First-principles data

Crystal; Space group; Method; Result
Zr(HPO3)2; P-3m1; r2SCAN+rVV10; "unit cell volume (Z = 1) 135.6 Å³; volume per atom 12.33 Å³"
tetragonal Ni-Pt-Pd compound Ni2PtPd; No. 139; PET-OMat-S (machine-learned potential); unit-cell volume (Z = 2) 105.9 Å³
orthorhombic yttrium molybdenum boride (YMo2B6); No. 71; DFT-r2SCAN; unit cell volume (Z = 2) 186.1 Å³
orthorhombic lanthanum yttrium bismuth antimonide (La2Y2BiSb); No. 74; PET-MAD-S 1.6 (machine-learned potential); volume of the conventional unit cell (Z = 4) 761.0 Å³